Formula	Symmetry	Method	Magnetic moment per formula unit [μB]
pyrochlore Pb2Ta2O7	Fd-3m	r²SCAN+rVV10	0.00